DFT results

r2SCAN run on AuCa₂NZn in No. 11 finished: formation energy per atom = -0.75 eV atom⁻¹
HSE06 run on TaTiW₂ in No. 12 finished: formation energy per atom = 0.01 eV atom⁻¹
r2SCAN run on CaB2TeO6 in Pna21 finished: formation energy per atom = -2.34 eV atom⁻¹
r2SCAN run on yttrium pentaborate in No. 14 finished: formation energy per atom = -2.83 eV atom⁻¹
r2SCAN+rVV10 run on Br₂Cl₂Cs₂Pd in No. 65 finished: formation energy per atom = -1.53 eV atom⁻¹
r2SCAN run on TiCu0.75Ir0.25Si in Pnma, random alloy finished: formation energy per atom = -0.69 eV atom⁻¹
r2SCAN run on LaTi2Ga4 in I4/mmm finished: formation energy per atom = -0.54 eV atom⁻¹
r2SCAN run on Ni8Pd3As4 in Fm-3m finished: formation energy per atom = -0.27 eV atom⁻¹